Calculated properties

1. CuNb2O6 (space group Pbcn): r²SCAN+U conventional cell volume 407.5 Å³, number of atoms in the cell 36, volume per atom 11.32 Å³
2. NV (space group P63/mmc): PBEsol volume of the conventional unit cell 67.25 Å³, number of formula units Z 4
3. V2Co (space group Fmmm): r2SCAN cell volume (Z = 4) 144.5 Å³
4. Dy2SSe2 (space group Immm): r²SCAN+rVV10 cell volume (10 atoms) 272.0 Å³, volume per atom 27.20 Å³
5. HfZr2Si6 (space group Cmcm): r2SCAN unit cell volume 596.2 Å³, number of atoms in the cell 36
6. TaAu2 (space group I4/mmm): PBEsol cell volume (Z = 2) 101.8 Å³
7. ScAuAg (space group I4mm): PET-OMat-S (machine-learned potential) volume of the conventional unit cell 112.9 Å³, number of formula units Z 2
8. Rb2LiVO4 (space group Cmc21): r2SCAN cell volume 539.2 Å³, number of formula units Z 4
9. NaCl-type LaSe: r2SCAN unit cell volume 227.3 Å³, number of atoms in the cell 8, volume per atom 28.41 Å³
10. Sc3InAl2N6 (space group Cm): SevenNet-l3i5 (machine-learned potential) cell volume (Z = 2) 259.4 Å³
11. CaMgO2 (space group P4/mmm): MACE-MPA-0 (machine-learned potential) cell volume V 48.51 Å³, number of atoms in the cell 4
12. MgAl2Se4 (space group R-3m): HSEsol cell volume (hexagonal axes) 505.3 Å³, number of atoms in the cell 21, volume per atom 24.06 Å³